First-principles data

Ca2CuAl7 (P-4m2) / r2SCAN meta-GGA / spectral reflectance R(λ) at 450 nm 66 % / spectral reflectance R(λ) at 550 nm 61 % / spectral reflectance R(λ) at 633 nm 59 % / spectral reflectance R(λ) at 650 nm 58 %